Compound  Space group  Functional  Result
AgBiCl6K  C2  r2SCAN+rVV10  unit cell volume (18 atoms) 541.3 Å³; volume per atom 30.07 Å³
molybdenum oxytrifluoride (MoOF3)  Cmcm  r2SCAN  unit cell volume (Z = 4) 255.6 Å³
LaPt5  P6/mmm  AM05  unit cell volume (Z = 1) 108.9 Å³; volume per atom 18.15 Å³
CaIrO6Sr2  Fm-3m  r2SCAN  unit cell volume (Z = 4) 555.6 Å³; volume per atom 13.89 Å³
face-centered cubic nickel  -  PBE  unit cell volume (4 atoms) 43.44 Å³
Ca2Pd3Zn  R-3m  r2SCAN  unit cell volume (hexagonal axes, Z = 3) 335.7 Å³
Br8PaPbTl2  P2/m  r2SCAN+rVV10  unit cell volume 458.3 Å³; number of atoms in the cell 12; volume per atom 38.19 Å³
thorium dichloride (ThCl2)  R-3m  r2SCAN+rVV10  unit cell volume (hexagonal axes) 233.3 Å³; number of formula units Z 3
BeSb2Si  I-42d  HSE06  unit cell volume 389.1 Å³; number of formula units Z 4
Ge5Ru3Tb2  Ibam  r2SCAN  unit cell volume (Z = 4) 701.6 Å³
α-magnesium sulfate  -  LDA  unit cell volume 254.3 Å³; number of formula units Z 4
TiAgAl2  P4/mmm  PBEsol  unit cell volume 63.35 Å³; number of atoms in the cell 4; volume per atom 15.84 Å³
B2CoMgO5  P-1  r2SCAN+U  unit cell volume (Z = 2) 173.2 Å³; volume per atom 9.620 Å³
Ni5Pt3  P4/mmm  MEAM (force field)  unit cell volume (Z = 1) 101.1 Å³
AlInN3Sc  Imm2  PET-OMat-S+D3(BJ) (machine-learned potential)  unit cell volume (12 atoms) 129.6 Å³
AlInSb2  P3m1  PBEsol  unit cell volume (4 atoms) 126.7 Å³
As4CaCu8  I4/m  r2SCAN  unit cell volume (Z = 2) 404.1 Å³
Ti2NiRh2  Cmc21  r2SCAN  unit cell volume (20 atoms) 281.2 Å³
C4N2ScTi5  P-3m1  r2SCAN  unit cell volume (12 atoms) 123.0 Å³; volume per atom 10.25 Å³
Ba3CaS4  Cmmm  LDA  unit cell volume 457.4 Å³; number of atoms in the cell 16; volume per atom 28.59 Å³
BaO6PbTi2  I4mm  r2SCAN  unit cell volume 260.6 Å³; number of formula units Z 2
GaLaMgPd2  I-4m2  r2SCAN  unit cell volume (Z = 2) 204.3 Å³
CoFe2Pt3  Cmmm  r2SCAN  unit cell volume (24 atoms) 329.8 Å³; volume per atom 13.74 Å³
N2ScY  C2/m  PBEsol  unit cell volume (16 atoms) 204.2 Å³; volume per atom 12.76 Å³
Ag2O4PbTi  I-4m2  MACE-MPA-0 (machine-learned potential)  unit cell volume 228.9 Å³; number of atoms in the cell 16
V14N15  R-3m  r2SCAN  unit cell volume (hexagonal axes, Z = 3) 737.8 Å³; volume per atom 8.480 Å³
Al5AsP4  Imm2  GFN1-xTB (tight binding)  unit cell volume 429.1 Å³; number of formula units Z 2
Al2O5S3W2  P1  AM05  unit cell volume 158.2 Å³; number of atoms in the cell 12
S7SeW4  Cm  r2SCAN+D3(BJ)  unit cell volume 439.1 Å³; number of formula units Z 2
Hf2Se8SiZr  P-42m  SevenNet-0 (machine-learned potential)  unit cell volume 275.8 Å³; number of formula units Z 1; volume per atom 22.98 Å³
Ge3Si5  Amm2  PBEsol  unit cell volume 337.6 Å³; number of formula units Z 2; volume per atom 21.10 Å³
Bi2EuNa3S6  C2/m  r2SCAN  unit cell volume (Z = 2) 572.9 Å³